Computed values

r2SCAN+U and HSE06 predicts that ZnCrTi(PO4)3 in R3c (remark: signs depend on the cell's orientation) has a piezoelectric charge coefficient d15 of -0.3 pC/N, a piezoelectric charge coefficient d22 of 0.5 pC/N, a piezoelectric charge coefficient d31 of 0.0 pC/N and a piezoelectric charge coefficient d33 of -0.5 pC/N.